First-principles data

Ni1 O3 V1 in Cc, #9 by r2SCAN+U => cell volume (20 atoms) 197.2 Å³
YCuZn2 in Cmcm by r²SCAN => cell volume (16 atoms) 275.8 Å³, volume per atom 17.24 Å³